crystal, symmetry, functional, result
UV2, Fd-3m, PBEsol, cell volume (Z = 8) 372.9 Å³
Al3 O6 V1, P21/m, r2SCAN+U, cell volume V 197.2 Å³; number of formula units Z 2
thortveitite (Sc2Si2O7), -, PBEsol, volume of the unit cell (Z = 2) 253.7 Å³
Al2 Cu1 Sc1, C2/m, r2SCAN, cell volume (Z = 2) 129.0 Å³
CuInSn, P4mm, SCAN, volume of the conventional unit cell (Z = 2) 123.7 Å³; volume per atom 20.62 Å³
Zr3AlC2 MAX phase, P63/mmc, PET-OMAD-S (machine-learned potential), cell volume V (Z = 2) 187.4 Å³
Co4 Fe1 Ni2 Pd1, Pm, PET-OMat-S (machine-learned potential), unit cell volume 92.74 Å³; number of formula units Z 1
Mg1 O4 V2, I41/a, r2SCAN+U, cell volume (28 atoms) 299.3 Å³; volume per atom 10.69 Å³